Formula  Space group  Method  Result
Sr2Pd3InSb4  P-4m2  r2SCAN+rVV10  band centre from the Fermi level (filled shells, Sb 5s) -9.77 eV; electrons per atom (filled shells, Sb 5p) 3.7; band centre from the Fermi level (filled shells, Sb 5p) -3.46 eV
Sc4MgC2Sb  P-6m2  r2SCAN meta-GGA  band centre from the Fermi level (filled shells, Sb 5p) -3.26 eV
La6PtSe2S3  C2/m  r2SCAN+rVV10  band centre from the Fermi level (filled shells, Se 4p) -4.24 eV; electrons per atom (filled shells, S 3p) 4.5; band centre from the Fermi level (filled shells, S 3p) -4.57 eV
PtInTe4  C2/m  r2SCAN+rVV10  band centre from the Fermi level (filled shells, Te 5s) -11.43 eV; electrons per atom (filled shells, Te 5p) 4.1; band centre from the Fermi level (filled shells, Te 5p) -3.17 eV